First-principles data

Compound; Symmetry; Case; Theory; Remark; Surface formation energy [J/m2]
CaScSe2; P4/nmm, #129; (100)-oriented surface, 9.9 Å thick film; HSE06; doubtful: it includes the strain energy of another functional's geometry; 0.79
GdMgAu; P-62m, #189; (11-21)-oriented surface; r2SCAN; -; 1.03
In2AlAs3; I-4m2, #119; (100)-oriented surface; r2SCAN; -; 0.65
SrGeSe3; C2/m, #12; (001)-oriented surface, 14.1 Å thick film; MS-B86bl; doubtful: it includes the strain energy of another functional's geometry; 0.07
Ba5Co5O14; P-3m1, #164; (01-11)-oriented surface; r2SCAN; may be polar; 0.91
BS2; P21/c, #14; (100)-oriented surface, top layer S, then 2 S; r²SCAN+rVV10; -; 0.13
O3-NaTiS2; -; (11-20)-oriented surface, 13.9 Å thick film; r2SCAN; -; 0.59
EuRh2P2; I4/mmm, #139; (101)-oriented surface, top layer P, then Rh; r2SCAN; -; 0.95
ThSc4; Cmmm; (111) surface; r2SCAN; -; 1.27
topaz (Al2SiO4F2); -; (100)-oriented surface, top layer a half layer of O2F4, then 2 Al; r2SCAN; -; 1.77
HgCdTe2; R3m, #160; (01-18)-oriented surface; r²SCAN+rVV10; -; 0.32
Ti3GaC; P4/mbm, #127; (100)-oriented surface, 11.6 Å thick film; PET-OMAD-S (machine-learned potential); doubtful; 2.27